{"formula": "Sn₃PdBa₂", "sg": "Fmmm", "xc": "r2SCAN", "Ba-5d N(EF) per eV per Ba atom": 0.49, "Pd-4d N(EF) per eV per Pd atom": 0.34, "Sn-5s N(EF) per eV per Sn atom": 0.019, "Sn-5p N(EF) per eV per Sn atom": 0.57}
{"formula": "PtRhNiTa", "sg": "I-4m2", "xc": "r2SCAN", "Ta-5d N(EF) per eV per Ta atom": 0.48, "Ni-3d N(EF) per eV per Ni atom": 1.02, "Rh-4d N(EF) per eV per Rh atom": 0.57, "Pt-5d N(EF) per eV per Pt atom": 0.31}
{"formula": "Ti3CoTe", "sg": "P21/m", "xc": "r2SCAN", "Ti-3d N(EF) per eV per Ti atom": 0.79, "Co-3d N(EF) per eV per Co atom": 0.32, "Te-5s N(EF) per eV per Te atom": 0.009, "Te-5p N(EF) per eV per Te atom": 0.068}
{"formula": "Ga₂Mg₃La", "sg": "Immm", "xc": "r2SCAN", "La-5d N(EF) per eV per La atom": 0.44, "La-4f N(EF) per eV per La atom": 0.051, "Ga-4s N(EF) per eV per Ga atom": 0.017, "Ga-4p N(EF) per eV per Ga atom": 0.23}
{"formula": "ZnAgSrSi₂", "sg": "I-4m2", "xc": "r2SCAN", "Sr-4d N(EF) per eV per Sr atom": 0.24, "Ag-4d N(EF) per eV per Ag atom": 0.063, "Zn-3d N(EF) per eV per Zn atom": 0.010, "Si-3p N(EF) per eV per Si atom": 0.30}
{"formula": "Nb2NiSe4S2", "sg": "C2/m", "xc": "r²SCAN+rVV10", "Ni-3d N(EF) per eV per Ni atom": 0.19, "Nb-4d N(EF) per eV per Nb atom": 0.44, "Se-4p N(EF) per eV per Se atom": 0.091, "S-3p N(EF) per eV per S atom": 0.079}
{"formula": "Ag₁₁Sr₃", "sg": "Immm", "xc": "r2SCAN", "Sr-4d N(EF) per eV per Sr atom": 0.44, "Ag-4d N(EF) per eV per Ag atom": 0.030}
{"formula": "SrNi2Ge2", "sg": "P4/nmm", "xc": "r2SCAN", "Sr-4d N(EF) per eV per Sr atom": 0.40, "Ni-3d N(EF) per eV per Ni atom": 0.58, "Ge-4s N(EF) per eV per Ge atom": 0.034, "Ge-4p N(EF) per eV per Ge atom": 0.42}
{"formula": "Bi₃CuNd₅", "sg": "P6₃/mcm", "xc": "r²SCAN+rVV10", "Nd-5d N(EF) per eV per Nd atom": 1.33, "Cu-3d N(EF) per eV per Cu atom": 0.077, "Bi-6s N(EF) per eV per Bi atom": 0.011, "Bi-6p N(EF) per eV per Bi atom": 0.096}
{"formula": "Mn₂LaAs₂", "sg": "I4/mmm", "xc": "r2SCAN", "La-5d N(EF) per eV per La atom": 0.73, "La-4f N(EF) per eV per La atom": 0.054, "Mn-3d N(EF) per eV per Mn atom": 0.48, "As-4s N(EF) per eV per As atom": 0.003, "As-4p N(EF) per eV per As atom": 0.040}
{"formula": "Ba6Au5P", "sg": "Immm", "xc": "r2SCAN", "Ba-5d N(EF) per eV per Ba atom": 0.90, "Au-5d N(EF) per eV per Au atom": 0.041, "P-3p N(EF) per eV per P atom": 0.23}
{"formula": "Fe₃CrW₂", "sg": "R-3m", "xc": "r2SCAN", "W-5d N(EF) per eV per W atom": 1.32, "Cr-3d N(EF) per eV per Cr atom": 1.31, "Fe-3d N(EF) per eV per Fe atom": 1.06}
{"formula": "ZnNb₂Ti", "sg": "P4mm", "xc": "r2SCAN", "Ti-3d N(EF) per eV per Ti atom": 0.98, "Nb-4d N(EF) per eV per Nb atom": 0.82, "Zn-3d N(EF) per eV per Zn atom": 0.016}
{"formula": "Mn₆Mg₄KO₁₅", "sg": "Im-3m", "xc": "r²SCAN+U", "Mn-3d N(EF) per eV per Mn atom": 0.094, "O-2p N(EF) per eV per O atom": 0.036}
{"formula": "Pd₂ZrSrSb₂", "sg": "P-3m1", "xc": "r2SCAN", "Sr-4d N(EF) per eV per Sr atom": 0.29, "Zr-4d N(EF) per eV per Zr atom": 1.45, "Pd-4d N(EF) per eV per Pd atom": 0.26, "Sb-5s N(EF) per eV per Sb atom": 0.012, "Sb-5p N(EF) per eV per Sb atom": 0.20}
{"formula": "Pd5PtSb2", "sg": "Pbam", "xc": "r2SCAN", "Pd-4d N(EF) per eV per Pd atom": 0.65, "Pt-5d N(EF) per eV per Pt atom": 0.59, "Sb-5s N(EF) per eV per Sb atom": 0.059, "Sb-5p N(EF) per eV per Sb atom": 0.94}
{"formula": "CuRh₄Ti₃", "sg": "P4/mmm", "xc": "r2SCAN", "Ti-3d N(EF) per eV per Ti atom": 0.86, "Rh-4d N(EF) per eV per Rh atom": 0.51, "Cu-3d N(EF) per eV per Cu atom": 0.067}
{"formula": "Ir₈MgSc₃", "sg": "P3m1", "xc": "r2SCAN", "Sc-3d N(EF) per eV per Sc atom": 0.34, "Ir-5d N(EF) per eV per Ir atom": 0.42}
{"formula": "Pt₅Ce", "sg": "P6/mmm", "xc": "r2SCAN", "Ce-5d N(EF) per eV per Ce atom": 0.22, "Ce-4f N(EF) per eV per Ce atom": 2.42, "Pt-5d N(EF) per eV per Pt atom": 0.54}
{"formula": "PdRh₂Mg₅", "sg": "Pbam", "xc": "r2SCAN", "Rh-4d N(EF) per eV per Rh atom": 0.69, "Pd-4d N(EF) per eV per Pd atom": 0.16}
{"formula": "Ni₆Sc₃P₅", "sg": "Pmmn", "xc": "r2SCAN", "Sc-3d N(EF) per eV per Sc atom": 0.57, "Ni-3d N(EF) per eV per Ni atom": 0.61, "P-3p N(EF) per eV per P atom": 0.33}
{"formula": "Pd₁₃P₂", "sg": "P-1", "xc": "r2SCAN", "Pd-4d N(EF) per eV per Pd atom": 0.36, "P-3p N(EF) per eV per P atom": 0.28}
{"formula": "La3Ag2Au", "sg": "P4/mmm", "xc": "r2SCAN", "La-5d N(EF) per eV per La atom": 1.01, "La-4f N(EF) per eV per La atom": 0.12, "Ag-4d N(EF) per eV per Ag atom": 0.066, "Au-5d N(EF) per eV per Au atom": 0.086}
{"formula": "Zr₂Te₃", "sg": "C2/m", "xc": "r²SCAN+rVV10", "Zr-4d N(EF) per eV per Zr atom": 1.11, "Te-5s N(EF) per eV per Te atom": 0.006, "Te-5p N(EF) per eV per Te atom": 0.12}